First-principles data

| Formula | Space group | System | Functional | Remark | Result |
|---|---|---|---|---|---|
| LaNiPdAs2 | F222 | - | PBEsol+DMFT | - | electronic heat capacity coefficient γ 5.205 mJ/(mol K²) |
| amorphous 29.9In2O3-19.4Ga2O3-34.3SnO2-16.4ZnO (mol%) | - | - | r2SCAN+rVV10 | a learned potential made the glass | vibrational entropy at 300 K 2.53 k_B per atom; zero-point energy 64.9 meV/atom |
| LaMg2Si2 | #139 | - | r²SCAN | - | energy above hull 21 meV/atom; cohesive energy 3.84 eV/atom; states at Fermi level 0.42 per eV per atom; unenhanced Sommerfeld coefficient 5.00 mJ/(mol K²); density 3.74 g/cm³ |
| NdTl | Pm-3m | - | r²SCAN | - | vibrational entropy (50 K) 27.4 J/(mol K); vibrational entropy (100 K) 55.4 J/(mol K); vibrational entropy (200 K) 88.2 J/(mol K); vibrational entropy (298 K) 107.6 J/(mol K); vibrational entropy (600 K) 142.4 J/(mol K); vibrational entropy (1000 K) 167.8 J/(mol K) |
| BaZn3Ga4 | #123 | - | r²SCAN | - | energy above hull 87 meV/atom; cohesive energy 2.47 eV/atom; states at Fermi level 0.36 per eV per atom; unenhanced Sommerfeld coefficient 6.88 mJ/(mol K²); density 6.30 g/cm³ |
| MnFe2Pd6 | C2/m | - | r²SCAN | - | energy above hull 46 meV/atom; cohesive energy 4.34 eV/atom; states at Fermi level 0.57 per eV per atom; unenhanced Sommerfeld coefficient 12.15 mJ/(mol K²); density 10.24 g/cm³ |
| Ca2Cu3Zn | #69 | - | r²SCAN | - | energy above hull 46 meV/atom; cohesive energy 3.01 eV/atom; states at Fermi level 0.45 per eV per atom; unenhanced Sommerfeld coefficient 6.36 mJ/(mol K²); density 4.65 g/cm³ |
| Pd4Au3Pb | #139 | - | r²SCAN | - | energy above hull 19 meV/atom; cohesive energy 3.87 eV/atom; states at Fermi level 0.39 per eV per atom; unenhanced Sommerfeld coefficient 7.36 mJ/(mol K²); density 15.03 g/cm³; formation energy with spin-orbit coupling -0.175 eV/atom |
| CuAu-ordered CuInTe2 | - | - | r2SCAN+rVV10 | - | isochoric heat capacity (50 K) 46.0 J/(mol K); isochoric heat capacity (100 K) 77.2 J/(mol K); isochoric heat capacity (200 K) 93.2 J/(mol K); isochoric heat capacity (298 K) 96.8 J/(mol K); isochoric heat capacity (600 K) 98.8 J/(mol K); isochoric heat capacity (1000 K) 99.6 J/(mol K) |
| Hf2TiNi2Pd2As4 | #6 | - | r²SCAN | - | isochoric heat capacity (50 K) 75 J/(mol K); isochoric heat capacity (100 K) 174 J/(mol K); isochoric heat capacity (200 K) 241 J/(mol K); isochoric heat capacity (298 K) 258 J/(mol K); isochoric heat capacity (600 K) 271 J/(mol K); isochoric heat capacity (1000 K) 273 J/(mol K) |
| La4Pd | #87 | - | r²SCAN | - | energy above hull 51 meV/atom; cohesive energy 4.27 eV/atom; states at Fermi level 1.01 per eV per atom; unenhanced Sommerfeld coefficient 11.90 mJ/(mol K²); density 6.65 g/cm³ |
| Re2CoZn | P4mm | on the lattice of Mn2CoZn | PBEsol+DMFT | - | electronic heat capacity coefficient γ 15.524 mJ/(mol K²) |
| Ca3P4 | #43 | - | r²SCAN | - | isochoric heat capacity (50 K) 30.8 J/(mol K); isochoric heat capacity (100 K) 89.6 J/(mol K); isochoric heat capacity (200 K) 142.1 J/(mol K); isochoric heat capacity (298 K) 158.2 J/(mol K); isochoric heat capacity (600 K) 170.1 J/(mol K); isochoric heat capacity (1000 K) 172.9 J/(mol K) |
| Ca4SbTe3 | Pm-3m | - | r2SCAN+rVV10 | - | energy above hull 105 meV/atom; cohesive energy 4.01 eV/atom; states at Fermi level 0.54 per eV per atom; unenhanced Sommerfeld coefficient 10.16 mJ/(mol K²); density 4.32 g/cm³; formation energy with spin-orbit coupling -1.614 eV/atom |
| Ir4Au2B3 | #38 | - | r²SCAN | - | energy above hull 46 meV/atom; cohesive energy 6.15 eV/atom; states at Fermi level 0.31 per eV per atom; unenhanced Sommerfeld coefficient 6.48 mJ/(mol K²); density 17.52 g/cm³; formation energy with spin-orbit coupling -0.140 eV/atom |
| ZrPd2In | #123 | - | PBEsol+DMFT | - | electronic heat capacity coefficient γ 6.016 mJ/(mol K²) |
| ReN2 | #14 | - | r2SCAN, quasi-harmonic to first order, at constant pressure, with the electrons' part, if any | - | heat capacity at constant pressure at 300 K by r2SCAN 45.9 J/(mol K) |
| Ca3MnO4 | C2/m | - | r2SCAN+U | - | isochoric heat capacity (50 K) 17.6 J/(mol K); isochoric heat capacity (100 K) 68.8 J/(mol K); isochoric heat capacity (200 K) 140.0 J/(mol K); isochoric heat capacity (298 K) 168.0 J/(mol K); isochoric heat capacity (600 K) 191.2 J/(mol K); isochoric heat capacity (1000 K) 196.0 J/(mol K) |
| YCo4Ge | #65 | - | r²SCAN | - | energy above hull 95 meV/atom; cohesive energy 4.72 eV/atom; states at Fermi level 0.56 per eV per atom; unenhanced Sommerfeld coefficient 7.86 mJ/(mol K²); density 7.60 g/cm³ |
| Ca3Mo2O7 | Cc | - | r2SCAN+U | - | volume at 300 K 12.84 Å³/atom; density at 300 K 4.57 g/cm³; static bulk modulus 155 GPa; bulk modulus at 0 K 151 GPa; bulk modulus at 300 K 149 GPa; heat capacity at constant pressure at 300 K 241 J/(mol K) |
| MgAg12Al3 | P4/mmm | - | r²SCAN | - | energy above hull 36 meV/atom; cohesive energy 2.98 eV/atom; states at Fermi level 0.28 per eV per atom; unenhanced Sommerfeld coefficient 10.7 mJ/(mol K²); density 8.61 g/cm³ |
| Co5Ru4 | #139 | - | PBEsol+DMFT | - | electronic heat capacity coefficient γ 56.745 mJ/(mol K²) |
| Ni5Cu | #187 | +0.75% biaxial strain in the (0001) plane | PBEsol+DMFT | - | electronic heat capacity coefficient γ 134.52 mJ/(mol K²) |
| amorphous Ca70Ti20La10 | - | - | r²SCAN | a learned potential made the glass; the alloy has partly unmixed; some cells are partly ordered | vibrational entropy at 300 K 5.12 k_B per atom; zero-point energy 22.1 meV/atom |